Simulation summary

At the r2SCAN level, amorphous W51Y20Al17Ta12 (remark: a learned potential made the glass; some cells are partly ordered) shows a vibrational entropy at 300 K of 4.47 k_B per atom and a zero-point energy of 28.3 meV/atom.